DFT results

r2SCAN+rVV10 gives gallium aluminum telluride (GaAl3Te6) [P1] a cell volume of 316.3 Å³ and a number of formula units Z of 1. r2SCAN gives magnesium nickel antimonide (MgNi4Sb) [F-43m] a cell volume of 315.5 Å³, a number of atoms in the cell of 24 and a volume per atom of 13.14 Å³. r2SCAN+SOC predicts that intermetallic RuAl8 [I4/mmm] has a cell volume of 273.9 Å³, a number of formula units Z of 2 and a volume per atom of 15.21 Å³. AM05 gives aluminum indium gallium antimonide (AlInGa2Sb4) [P-4m2] a cell volume of 245.5 Å³ and a number of atoms in the cell of 8. PBEsol gives terbium platinum silicide (TbPt2Si2) [I4/mmm] a cell volume of 168.0 Å³ and a number of atoms in the cell of 10. MS2 gives AlTa4C3 MAX phase a cell volume (16 atoms) of 201.0 Å³ and a volume per atom of 12.56 Å³. HSE06 gives CdZn7Te8 [P3m1] a cell volume (16 atoms) of 476.5 Å³ and a volume per atom of 29.78 Å³. r2SCAN gives Ca3V2O8 (calcium orthovanadate) [C2/m] a cell volume (26 atoms) of 336.4 Å³. PBEsol gives scandium aluminum nitride (Sc4Al3N7) [R3m] a cell volume (hexagonal axes) of 417.3 Å³ and a number of formula units Z of 3. PET-OMAD-S (machine-learned potential) gives Al5P3As2 [R3m] a cell volume (hexagonal axes) of 641.9 Å³ and a number of formula units Z of 3. r2SCAN+rVV10 predicts that Be9Te6Se2Br2 [Cmm2] has a cell volume of 1640 Å³ and a number of formula units Z of 4. PBEsol+D3(BJ) predicts that Mg2Hg5S7 [R3m] has a cell volume (hexagonal axes, 42 atoms) of 1015 Å³ and a volume per atom of 24.16 Å³. rev-vdW-DF2 gives GaB7P8 [Pmm2] a cell volume (Z = 1) of 271.0 Å³ and a volume per atom of 16.94 Å³. r2SCAN predicts that intermetallic Re2CoRu [Pmm2] has a cell volume of 53.40 Å³ and a number of atoms in the cell of 4. PET-OMAD-S (machine-learned potential) gives YSc3InN5 [Cm] a cell volume (Z = 2) of 241.1 Å³. r2SCAN+U gives LiMn2O2(AsO4) [P-1] a cell volume (20 atoms) of 217.2 Å³.